First-principles data

[DFT-r2SCAN] Ag1 Fe1 Pt6 (P4/mmm): energy above hull = 30 meV/atom, cohesive energy = 5.36 eV/atom, states at Fermi level = 0.79 per eV per atom, unenhanced Sommerfeld coefficient = 14.88 mJ/(mol K²), density = 18.29 g/cm³, formation energy with spin-orbit coupling = -0.138 eV/atom
[PBEsol+DMFT] Ge1 Ni1 V1 (Pnma): electronic heat capacity coefficient γ = 8.961 mJ/(mol K²)
[DFT-r2SCAN] Al2 Cu1 Rh3 (P4/mmm): energy above hull = 29 meV/atom, cohesive energy = 5.35 eV/atom, states at Fermi level = 0.43 per eV per atom, unenhanced Sommerfeld coefficient = 6.12 mJ/(mol K²), density = 9.05 g/cm³
[DFT-r2SCAN] B4 Co2 Ti1 (Immm): energy above hull = 60 meV/atom, cohesive energy = 6.14 eV/atom, states at Fermi level = 0.35 per eV per atom, unenhanced Sommerfeld coefficient = 5.81 mJ/(mol K²), density = 6.18 g/cm³
[PBEsol+DMFT] D022 VPt3 (I4/mmm), -3% uniaxial deformation along [001]: electronic heat capacity coefficient γ = 14.516 mJ/(mol K²)
[DFT-r2SCAN] Ga5 La1 Pt2 (Immm): energy above hull = 47 meV/atom, cohesive energy = 4.45 eV/atom, states at Fermi level = 0.28 per eV per atom, unenhanced Sommerfeld coefficient = 5.20 mJ/(mol K²), density = 9.78 g/cm³, formation energy with spin-orbit coupling = -0.756 eV/atom
[DFT-r2SCAN] B10 Ca2 Ru1 (Pbam): energy above hull = 104 meV/atom, cohesive energy = 5.94 eV/atom, states at Fermi level = 0.22 per eV per atom, unenhanced Sommerfeld coefficient = 6.6 mJ/(mol K²), density = 3.51 g/cm³
[PET-OMat, harmonic, on a structure that the potential relaxed and DFT didn't] Ag1 O5 Sm1 U1 (P21/c): ratio of the lowest phonon gap's upper edge to its lower (1 if there is no gap) by a learned potential = 1.05, zero-point energy by a learned potential = 50.5 meV per atom, vibrational entropy at 298 K by a learned potential = 216.8 J/(mol K)
[r2SCAN+rVV10] Tl2Mn2TiTe6 (C2/m): energy above hull = 47 meV/atom, cohesive energy = 3.37 eV/atom, states at Fermi level = 0.42 per eV per atom, unenhanced Sommerfeld coefficient = 11.0 mJ/(mol K²), density = 6.70 g/cm³, formation energy with spin-orbit coupling = -0.479 eV/atom
[r2SCAN+rVV10] In4 S3 (Pnnm): isochoric heat capacity (50 K) = 71.4 J/(mol K), isochoric heat capacity (100 K) = 119.0 J/(mol K), isochoric heat capacity (200 K) = 155.4 J/(mol K), isochoric heat capacity (298 K) = 165.2 J/(mol K), isochoric heat capacity (600 K) = 172.2 J/(mol K), isochoric heat capacity (1000 K) = 173.6 J/(mol K)
[DFT-r2SCAN] Li4CdAl3 (P-4m2): energy above hull = 0.0 meV/atom, cohesive energy = 2.50 eV/atom, states at Fermi level = 0.18 per eV per atom, unenhanced Sommerfeld coefficient = 3.44 mJ/(mol K²), density = 2.81 g/cm³
[PBEsol+DMFT] VRuIrGa (F-43m), (110) surface, 8.5 Å film: electronic heat capacity coefficient γ = 10.640 mJ/(mol K²)
[DFT-PBEsol] Bi1 Ir1 Te1 (P213): lowest optical phonon at the zone centre (negative if imaginary) = 73.92 cm⁻¹, mean linear thermal expansion coefficient at 300 K = 7.162 10⁻⁶/K, mean Grüneisen parameter at 300 K = 1.566, heat capacity at constant pressure at 300 K = 72.81 J/(mol K), entropy at 298.15 K = 114.15 J/(mol K)
[PBEsol+DMFT] Ca1 Ge2 Mg1 Rh2 (P-3m1): electronic heat capacity coefficient γ = 7.764 mJ/(mol K²)
[PET-MAD, harmonic, on a structure that the potential relaxed and DFT didn't] BiMg2Se3F (P21/c): ratio of the lowest phonon gap's upper edge to its lower (1 if there is no gap) by a learned potential = 1, zero-point energy by a learned potential = 30.1 meV per atom, vibrational entropy at 298 K by a learned potential = 252.7 J/(mol K)
[DFT-r2SCAN] luberoite (Pt5Se4): isochoric heat capacity (50 K) = 66.6 J/(mol K), isochoric heat capacity (100 K) = 146.7 J/(mol K), isochoric heat capacity (200 K) = 198.9 J/(mol K), isochoric heat capacity (298 K) = 212.4 J/(mol K), isochoric heat capacity (600 K) = 221.4 J/(mol K), isochoric heat capacity (1000 K) = 223.2 J/(mol K)
[PET-OMAD-S (machine-learned potential)] Ge2 Hf1 Zr1 (P4/mmm): lowest optical phonon at the zone centre (negative if imaginary) = 76.03 cm⁻¹, mean linear thermal expansion coefficient at 300 K = 9.050 10⁻⁶/K, thermal expansion coefficient across the c axis at 300 K = 9.020 10⁻⁶/K, thermal expansion coefficient along the c axis at 300 K = 9.111 10⁻⁶/K, mean Grüneisen parameter at 300 K = 1.576, heat capacity at constant pressure at 300 K = 95.24 J/(mol K)
[DFT-r2SCAN] Pd2 V1 (Immm): isochoric heat capacity (50 K) = 18.6 J/(mol K), isochoric heat capacity (100 K) = 47.4 J/(mol K), isochoric heat capacity (200 K) = 66.0 J/(mol K), isochoric heat capacity (298 K) = 70.8 J/(mol K), isochoric heat capacity (600 K) = 73.8 J/(mol K), isochoric heat capacity (1000 K) = 74.4 J/(mol K)
[DFT-r2SCAN] Ca5 Pb3 Zn1 (P63/mcm): energy above hull = 53 meV/atom, cohesive energy = 2.85 eV/atom, states at Fermi level = 0.73 per eV per atom, unenhanced Sommerfeld coefficient = 15.39 mJ/(mol K²), density = 5.52 g/cm³, formation energy with spin-orbit coupling = -0.618 eV/atom
[r2SCAN+rVV10] CoPt3Bi8 (P2/m): energy above hull = 50 meV/atom, cohesive energy = 3.80 eV/atom, states at Fermi level = 0.32 per eV per atom, unenhanced Sommerfeld coefficient = 8.9 mJ/(mol K²), density = 12.6 g/cm³, formation energy with spin-orbit coupling = -0.089 eV/atom
[r2SCAN, harmonic] CaGeO3 perovskite (Pnma): ratio of the lowest phonon gap's upper edge to its lower (1 if there is no gap) by r2SCAN = 1.09, zero-point energy by r2SCAN = 68.4 meV per atom, vibrational entropy at 298 K by r2SCAN = 86.0 J/(mol K); vs experiment: CaGeO3 (triclinic, P-1): standard entropy 87.4 J/(mol K) (298 K)
[DFT-r2SCAN] Cr1 Nd1 O1 Se2 (C2/m): vibrational entropy (50 K) = 12.0 J/(mol K), vibrational entropy (100 K) = 45.0 J/(mol K), vibrational entropy (200 K) = 104.0 J/(mol K), vibrational entropy (298 K) = 146.5 J/(mol K), vibrational entropy (600 K) = 228.5 J/(mol K), vibrational entropy (1000 K) = 291.5 J/(mol K)
[DFT-r2SCAN] Al5 La2 Ni3 (Cmc21): energy above hull = 158 meV/atom, cohesive energy = 4.46 eV/atom, states at Fermi level = 0.65 per eV per atom, unenhanced Sommerfeld coefficient = 15.4 mJ/(mol K²), density = 5.47 g/cm³
[DFT-r2SCAN] Hg1 Li4 Ni1 Sn2 (P-4m2): energy above hull = 16 meV/atom, cohesive energy = 2.60 eV/atom, states at Fermi level = 0.29 per eV per atom, unenhanced Sommerfeld coefficient = 5.44 mJ/(mol K²), density = 6.58 g/cm³, formation energy with spin-orbit coupling = -0.375 eV/atom